First-principles data

* CsScF4 (space group Cmcm): r2SCAN nearest neighbours (Sc–F) 1.97 Å, nearest neighbours (Cs–F) 2.96 Å
* Sc<sub>6</sub>AsS<sub>5</sub> (space group C2/m): r2SCAN nearest neighbours (Sc–S) 2.60 Å, nearest neighbours (Sc–As) 2.65 Å
* InY<sub>6</sub>Te<sub>5</sub> (space group C2/m): r²SCAN+rVV10 nearest neighbours (Y–In) 2.98 Å, nearest neighbours (Y–Te) 3.08 Å
* PmNa<sub>3</sub>Cl<sub>6</sub> (space group R3): r²SCAN+rVV10 nearest neighbours (Pm–Cl) 2.71 Å, nearest neighbours (Na–Cl) 2.73 Å
* C<sub>20</sub>H<sub>30</sub>Li<sub>2</sub>N<sub>2</sub>O<sub>12</sub> (space group P-1): r²SCAN+rVV10 nearest neighbours (O–H) 0.98 Å, nearest neighbours (N–H) 1.02 Å, nearest neighbours (C–H) 1.08 Å, nearest neighbours (C–O) 1.26 Å, nearest neighbours (C–C) 1.39 Å, nearest neighbours (Li–O) 1.90 Å
* InNb<sub>6</sub>Si (space group Pm-3): r2SCAN nearest neighbours (Nb–Nb) 2.50 Å, nearest neighbours (Nb–Si) 2.89 Å, nearest neighbours (Nb–In) 2.93 Å
* CsK2TcBr8 (space group P2/m): r²SCAN+rVV10 nearest neighbours (Tc–Br) 2.52 Å, nearest neighbours (Br–Br) 2.95 Å, nearest neighbours (K–Br) 3.21 Å, nearest neighbours (Cs–Br) 3.77 Å
* InBa<sub>5</sub>Se<sub>6</sub> (space group C2/m): r²SCAN+rVV10 nearest neighbours (In–Se) 3.14 Å, nearest neighbours (Ba–Se) 3.25 Å
* Co<sub>6</sub>MnTi<sub>5</sub> (space group Cmmm): r2SCAN nearest neighbours (Ti–Co) 2.54 Å, nearest neighbours (Mn–Co) 2.59 Å
* AgRhCa<sub>2</sub> (space group P4/mmm): r2SCAN nearest neighbours (Ca–Ag) 3.06 Å, nearest neighbours (Ca–Rh) 3.06 Å
* AlTi<sub>4</sub>C<sub>2</sub>S (space group P-6m2): r2SCAN nearest neighbours (Ti–C) 2.12 Å, nearest neighbours (Ti–S) 2.49 Å, nearest neighbours (Ti–Al) 2.89 Å
* Pr2(CN2)NBr (space group Cmmm): r2SCAN nearest neighbours (C–N) 1.23 Å, nearest neighbours (Pr–N) 2.33 Å, nearest neighbours (Pr–Br) 3.22 Å
* Ir<sub>2</sub>CeSi<sub>2</sub> (space group I4/mmm): r2SCAN nearest neighbours (Ir–Si) 2.41 Å, nearest neighbours (Ce–Si) 3.16 Å
* thortveitite-type Mg<sub>2</sub>As<sub>2</sub>O<sub>7</sub>: r2SCAN nearest neighbours (As–O) 1.67 Å, nearest neighbours (Mg–O) 2.05 Å
* RaGdCl5 (space group C2/c): r²SCAN+rVV10 nearest neighbours (Gd–Cl) 2.72 Å, nearest neighbours (Ra–Cl) 3.24 Å
* CsLiCdP2O7 (space group Pmc21): r2SCAN nearest neighbours (P–O) 1.51 Å, nearest neighbours (Li–O) 1.91 Å, nearest neighbours (Cd–O) 2.20 Å, nearest neighbours (Cs–O) 3.13 Å
* rhombohedral Co<sub>7</sub>La<sub>2</sub>: r2SCAN nearest neighbours (Co–Co) 2.34 Å, nearest neighbours (La–Co) 2.98 Å
* SrPt4Bi (space group F-43m): r2SCAN nearest neighbours (Pt–Pt) 2.74 Å, nearest neighbours (Pt–Bi) 3.21 Å, nearest neighbours (Sr–Pt) 3.22 Å
* VMnLa<sub>2</sub>O<sub>6</sub> (space group P2<sub>1</sub>/c): r²SCAN+U nearest neighbours (V–O) 1.92 Å, nearest neighbours (Mn–O) 2.12 Å, nearest neighbours (La–O) 2.39 Å
* IrSrBa<sub>3</sub> (space group Cc): r²SCAN+rVV10 nearest neighbours (Ba–Ir) 2.87 Å, nearest neighbours (Sr–Ir) 2.94 Å
* NpBa<sub>2</sub>K<sub>3</sub>Se<sub>6</sub> (space group C2/m): r²SCAN+rVV10 nearest neighbours (Np–Se) 2.77 Å, nearest neighbours (Ba–Se) 3.24 Å, nearest neighbours (K–Se) 3.24 Å
* MgRh8 (space group I4/mmm): r2SCAN nearest neighbours (Rh–Rh) 2.65 Å, nearest neighbours (Mg–Rh) 2.72 Å
* Ti<sub>3</sub>PO (space group Cmcm): r2SCAN nearest neighbours (Ti–O) 2.02 Å, nearest neighbours (Ti–P) 2.46 Å
* CoCs<sub>2</sub>TeO<sub>6</sub> (space group C2/m): r²SCAN+U nearest neighbours (Co–O) 1.90 Å, nearest neighbours (Te–O) 1.93 Å, nearest neighbours (Cs–O) 3.21 Å
* La2AuGe (space group P21/m): r2SCAN nearest neighbours (Au–Ge) 2.97 Å, nearest neighbours (La–Au) 3.15 Å
* SnIn<sub>9</sub>Mg<sub>2</sub> (space group P4/mmm): r2SCAN nearest neighbours (In–In) 3.23 Å, nearest neighbours (In–Sn) 3.23 Å, nearest neighbours (Mg–In) 3.23 Å
* Ba2AlSbTe5 (space group Cmc21): r²SCAN+rVV10 nearest neighbours (Al–Te) 2.59 Å, nearest neighbours (Sb–Te) 2.87 Å, nearest neighbours (Ba–Te) 3.44 Å
* Nb<sub>2</sub>SrBa<sub>3</sub>O<sub>9</sub> (space group P6<sub>3</sub>/mmc): r2SCAN nearest neighbours (Nb–O) 1.88 Å, nearest neighbours (Sr–O) 2.43 Å, nearest neighbours (Ba–O) 2.75 Å
* RuTa<sub>3</sub>Zr<sub>2</sub> (space group P6<sub>3</sub>/mmc): r2SCAN nearest neighbours (Ta–Ru) 2.67 Å, nearest neighbours (Zr–Ta) 3.08 Å
* C<sub>5</sub>H<sub>8</sub>ClN<sub>3</sub> (space group C2/m): r²SCAN+rVV10 nearest neighbours (H–N) 1.01 Å, nearest neighbours (C–H) 1.08 Å, nearest neighbours (C–N) 1.35 Å, nearest neighbours (H–Cl) 2.05 Å
* Ta4BAs (space group P4/mcc): r2SCAN nearest neighbours (Ta–B) 2.43 Å, nearest neighbours (As–As) 2.58 Å
* Cu<sub>2</sub>Hf<sub>3</sub>Ge<sub>3</sub> (space group Cmcm): r2SCAN nearest neighbours (Cu–Ge) 2.36 Å, nearest neighbours (Hf–Ge) 2.76 Å